Computed values

| Formula | Method | Remark | Result |
|---|---|---|---|
| a-Be0.8Al0.2O1.1/ML MoS2 heterojunction | r2SCAN with hybrid band edges | a learned potential made the glass; this method failed its lab check | CBO (Be0.8Al0.2O1.1 relative to MoS2) 3.667 eV; VBO (barrier for holes) 2.246 eV |
| Pm-3m PrCd(100) on P63mc AlN(10-10), fit 4 | r2SCAN+rVV10 with HSE06 band edges | this method failed a lab check: a barrier's change between two metals on one substrate; 4f levels left out | Ec − EF at the interface 2.35 eV; EF − Ev at the interface 3.29 eV |
| Bi(01-12) (R-3m)/MnF2(100) (P4_2/mnm) contact | r2SCAN+rVV10 with HSE06 band edges | this method failed a lab check: a barrier's change between two metals on one substrate | Ec − EF at the interface 1.67 eV; EF − Ev at the interface 3.15 eV |
| film of VH2 on β-Ga2O3(010) | r2SCAN with HSE06 band edges | this method failed its lab check | Ec − EF at the interface 0.24 eV; EF − Ev at the interface 3.94 eV |
| HoHg(100) (Pm-3m)/WO3(001) (P4/nmm) contact | r2SCAN+rVV10 with HSE06 band edges | this method failed a lab check: a barrier's change between two metals on one substrate; 4f levels left out | Ec − EF at the interface -1.03 eV; EF − Ev at the interface 2.70 eV |
| Bi(0001) on Ta2O5(111) (B-type pentoxide structure) | r2SCAN+rVV10 with HSE06 band edges | - | Ec − EF at the interface 0.963 eV |
| Ti3AlC(100) (Pm-3m)/Ga2O3(100) (C2/m) contact | r2SCAN+rVV10 with HSE06 band edges | this method failed a lab check: a barrier's change between two metals on one substrate | Ec − EF at the interface 0.02 eV; EF − Ev at the interface 4.14 eV |
| Bi on ZnO(10-10) | r2SCAN with HSE06 band edges | this method failed its lab check | Ec − EF at the interface 0.25 eV; EF − Ev at the interface 2.25 eV |
| Cu(111)/CeO2(111) (fluorite type) interface | r2SCAN+rVV10 with HSE06 band edges | - | Ec − EF at the interface 0.82 eV |
| Au(111)/LaOCl(001) (matlockite type) interface | r2SCAN+rVV10 with HSE06 band edges | - | Ec − EF at the interface 2.41 eV |
| ZrNi2Ga on 3C-SiC(001) | r2SCAN with HSE06 band edges | this method failed its lab check | Ec − EF at the interface 0.74 eV; EF − Ev at the interface 1.49 eV |
| ZrSiS(001) (P4/nmm)/Si(100) (Fd-3m) contact | r2SCAN+rVV10 with HSE06 band edges | this method failed a lab check: a barrier's change between two metals on one substrate | Ec − EF at the interface 0.61 eV; EF − Ev at the interface 0.51 eV |
| film of Pt5Ga3 on AlN(10-10) | r2SCAN with HSE06 band edges | this method failed its lab check | Ec − EF at the interface 2.99 eV; EF − Ev at the interface 2.62 eV |
| a-Ta0.8Si0.2O2.4/4H-SiC heterojunction | r2SCAN with hybrid band edges | a learned potential made the glass; this method failed a lab check: barrier for electrons | CBO (Ta0.8Si0.2O2.4 relative to 4H-SiC) 0.636 eV |
| Ti(10-10) (P6_3/mmc)/Ga2O3(100) (C2/m) contact | r2SCAN+rVV10 with HSE06 band edges | this method failed a lab check: a barrier's change between two metals on one substrate | Ec − EF at the interface 0.16 eV; EF − Ev at the interface 4.00 eV |
| Pbcn Mo2C(101) on F-43m BAs(111)B, fit 2 | r2SCAN+rVV10 with HSE06 band edges | this method failed a lab check: a barrier's change between two metals on one substrate | Ec − EF at the interface 1.39 eV; EF − Ev at the interface 0.362 eV |
| Ta2C(0001) (P-3m1)/Be2C(111) (Fm-3m) contact | r2SCAN+rVV10 with HSE06 band edges | this method failed a lab check: a barrier's change between two metals on one substrate | Ec − EF at the interface 1.23 eV; EF − Ev at the interface 0.679 eV |
| Tl(10-10) (P6_3/mmc)/HfSiO4(100) (I4_1/amd) contact | r2SCAN+rVV10 with HSE06 band edges | this method failed a lab check: a barrier's change between two metals on one substrate | Ec − EF at the interface 2.30 eV; EF − Ev at the interface 4.99 eV |
| Co2FeSi(100) (Fm-3m)/FeS2(100) (Pa-3) contact | r2SCAN+rVV10 with HSE06 band edges | this method failed a lab check: a barrier's change between two metals on one substrate | Ec − EF at the interface 0.39 eV; EF − Ev at the interface 1.85 eV |
| film of Cr3Ge on GaSb(110) | r2SCAN with HSE06 band edges | this method failed its lab check | Ec − EF at the interface 0.38 eV; EF − Ev at the interface 0.16 eV |
| Fm-3m Au(100) on C2/c Y2GeO5(10-1) | r2SCAN+rVV10 with HSE06 band edges | this method failed a lab check: a barrier's change between two metals on one substrate | Ec − EF at the interface 2.67 eV; EF − Ev at the interface 3.19 eV |
| I4/m Nb4N5(100) on C2/m Zn2V2O7(111) | r2SCAN+rVV10 with HSE06 band edges | this method failed a lab check: a barrier's change between two metals on one substrate | Ec − EF at the interface 0.35 eV; EF − Ev at the interface 3.10 eV |
| Co2MnSi(111) (Fm-3m)/MnPS3(001) (C2/m) contact | r2SCAN+rVV10 with HSE06 band edges | this method failed a lab check: a barrier's change between two metals on one substrate | Ec − EF at the interface 1.30 eV; EF − Ev at the interface 1.68 eV |
| Fm-3m DyH2(111) on P-4m2 InGaP2(100) [zincblende (110)] | r2SCAN+rVV10 with HSE06 band edges | this method failed a lab check: a barrier's change between two metals on one substrate; 4f levels left out | Ec − EF at the interface 0.69 eV; EF − Ev at the interface 1.09 eV |